formula & symmetry & system & method & remark & result \\
\hline
Sc$_{10}$Sb$_3$Te$_3$ & P$\bar{6}$2m, no. 189 & - & OFR2 & - & average DOS within approximately ±0.4 eV of the Fermi level 0.783 states/eV per atom \\
RbIn$_5$S$_8$ & C2/m, no. 12 & vacant Rb site, in the growth that favours it most & r²SCAN with HSE06 band edges & further charges may be stable & formation energy with the Fermi level at midgap 0.36 eV \\
YSc2AlN & P4/mmm & - & r2SCAN meta-GGA & - & average QTAIM charge of Y 1.49 e; average QTAIM charge of Sc 1.44 e; average QTAIM charge of Al -2.28 e; average QTAIM charge of N -2.08 e \\
Ce$_3$Al$_4$Si$_6$ & P$\bar{3}$m1, no. 164 & - & r2SCAN meta-GGA & - & (ρλ)_max (worst transport axis) 130 ×10⁻¹⁶ Ω m²; spin polarization of the current -36 % \\
Li$_2$MgBr$_4$ & Cmmm, no. 65 & - & r²SCAN+rVV10 & - & net magnetic moment μ 0.0 μB per atom \\
La$_2$IrAuGa & P2$_1$/m, no. 11 & - & r2SCAN meta-GGA & - & free-carrier plasma frequency 2.99 eV; root-mean-square Fermi velocity 3.17 ×10⁵ m/s; product of electrical resistivity ρ and carrier mean free path λ 19.1 ×10⁻¹⁶ Ω m²; minimum plasma frequency 2.54 eV; Drude plasma energy (maximum over directions) 3.40 eV; figure of merit ρλ along the optimal transport axis 15.7 ×10⁻¹⁶ Ω m² \\
MgPdNiIn & F$\bar{4}$3m, no. 216 & - & SevenNet-l3i5 (machine-learned potential) & without LO-TO splitting & ω$_{max}$(Γ) 227 cm⁻¹ \\
junction between Al0.25In0.75As and In0.1875Al0.8125As0.5Sb0.5, coherently strained to (001)-oriented Al0.25In0.75As & - & - & HSE06 with spin–orbit coupling & - & conduction band offset E$_c$(In0.1875Al0.8125As0.5Sb0.5) − E$_c$(Al0.25In0.75As) 0.856 eV; valence band offset E$_v$(Al0.25In0.75As) − E$_v$(In0.1875Al0.8125As0.5Sb0.5) -0.153 eV; calculated band gap of Al0.25In0.75As 0.851 eV; calculated band gap of In$_{0.1875}$Al$_{0.8125}$As$_{0.5}$Sb$_{0.5}$ 1.55 eV \\
SrAcAl3O7 & Cmm2 & - & r2SCAN meta-GGA & - & vibrational free energy at 50 K 75 meV per atom; vibrational free energy at 100 K 74 meV per atom; vibrational free energy at 200 K 65 meV per atom; vibrational free energy at 298 K 49 meV per atom; vibrational free energy at 600 K -33 meV per atom; vibrational free energy at 1000 K -196 meV per atom \\
Sr$_2$Ag$_6$In & P$\bar{3}$m1, no. 164 & - & r2SCAN meta-GGA & - & 11 component of the elastic stiffness tensor in Voigt notation 75.2 GPa; 12 component of the elastic stiffness tensor in Voigt notation 42.6 GPa; 13 component of the elastic stiffness tensor in Voigt notation 54.2 GPa; 33 component of the elastic stiffness tensor in Voigt notation 75.0 GPa; 44 component of the elastic stiffness tensor in Voigt notation 18.4 GPa; 14 component of the elastic stiffness tensor in Voigt notation 9.3 GPa \\
(101) SrCu$_2$GeSi surface & I4mm, no. 107 & terminated by half a layer of Sr, with Cu and Si beneath & r2SCAN meta-GGA & - & E$_{vac}$ − E$_F$ 2.4 eV \\
V$_3$Ge(111) grown on neodymium oxide (0001) & - & - & r²SCAN+rVV10 & - & closest atomic contact across the interface 1.90 Å; dipole-induced potential shift at the interface 1.21 eV \\
Cr$_2$TiSe$_4$ & C2/m, no. 12 & - & r2SCAN meta-GGA & - & N_3d(E$_F$) of Cr in states/(eV·Cr atom) 0.094; N_3d(E$_F$) of Ti in states/(eV·Ti atom) 0.40; N_4p(E$_F$) of Se in states/(eV·Se atom) 0.036 \\
C$_{28}$H$_{14}$O$_6$ & P2$_1$/c, no. 14 & at 4 GPa & rVV10 & doubtful: the cell isn't fully relaxed & orientationally averaged effective hole mass (harmonic average) 1.803 m_0 \\
B19 MoRh & - & +2.4% uniaxial strain along [010] & HSE06 hybrid DFT & - & lowest zone-center optical phonon frequency (negative if imaginary) -88.43 cm⁻¹ \\
melt-quenched amorphous Si$_2$N$_2$O & - & interstitial Cu atom & HSE06 hybrid DFT & this method missed its lab check in oxides; a learned potential made the glass & standard deviation of the vertical +2 → +1 trap level above the valence band edge, taken over sites 0.23 eV; standard deviation of the vertical 0 → +1 trap level above the valence band edge, taken over sites 0.64 eV; standard deviation of the vertical 0 → -1 trap level above the valence band edge, taken over sites 0.49 eV; standard deviation of the vertical -1 → 0 trap level above the valence band edge, taken over sites 0.79 eV \\
delta-YPS & Pnma, no. 62 & at 600 K & r2SCAN meta-GGA & - & median phonon mean free path for heat conduction 22 nm; median speed of heat-carrying phonons 3.6 km s⁻¹; κ-weighted median phonon relaxation time 5.8 ps \\
WMo$_3$Se$_2$S$_6$ & P3m1, no. 156 & - & HSE06 hybrid DFT & - & ion-clamped dielectric constant 11.4; refraction index 3.38; double refraction 1.419; reflectivity below the band gap 0.295; electronic polarisability 41.6 Å³ per formula unit \\
fergusonite YNbO4 & C2/c & - & DFT (PBEsol) & - & orientationally averaged effective hole mass (harmonic average) 1.769 m_0 \\
Nb$_4$GaAlC$_2$ & P$\bar{6}$m2, no. 187 & - & r2SCAN meta-GGA & - & DOS at the Fermi level 0.42 per eV per atom \\
ordered In$_{1.5}$Al$_{0.5}$F$_3$ & Fm$\bar{3}$m, no. 225 & - & r2SCAN meta-GGA & - & distance between the nearest aluminum and fluorine atoms 1.81 Å; distance between the nearest indium and fluorine atoms 2.58 Å \\
Sc$_6$IrSn$_2$ & P$\bar{6}$2m, no. 189 & - & r2SCAN meta-GGA & - & number of electrons in occupied 3d states per Sc atom 1.8; Sc 3d-band center vs. E$_F$ (occupied states) -1.62 eV; number of electrons in occupied 5d states per Ir atom 8.1; Ir 5d-band center vs. E$_F$ (occupied states) -3.02 eV; number of electrons in occupied 5s states per Sn atom 1.4; Sn 5s-band center vs. E$_F$ (occupied states) -7.68 eV \\
ScIrGa$_4$ & Cmcm, no. 63 & - & r2SCAN meta-GGA & - & DOS at the Fermi level 0.31 per eV per atom \\
ScZr$_2$Ga$_2$ & P4/mbm, no. 127 & - & r2SCAN meta-GGA & - & interband part of Im ε(ω) at a photon energy of 3 eV 11; interband part of Im ε(ω) at a photon energy of 5 eV 7.7 \\